Calculated properties

| Formula | Space group | Functional | Result | experiment |
|---|---|---|---|---|
| K3Cu3P2 | R-3m | hybrid DFT (HSE06) | theoretical electronic band gap 2.08 eV | - |
| NaRh2OsO6 | No. 12 | DFT (r2SCAN) | theoretical electronic band gap 0.74 eV | - |
| TiS2 | No. 166 | r2SCAN+rVV10 | formation enthalpy -1.49 eV atom⁻¹ | TiS2 (A (low-temperature solid), P-3m1): formation enthalpy -407.1 kJ/mol (298 K) |
| Pt2SbTe2 | No. 194 | r2SCAN+rVV10 | total magnetic moment per atom 0.00 μB/atom | - |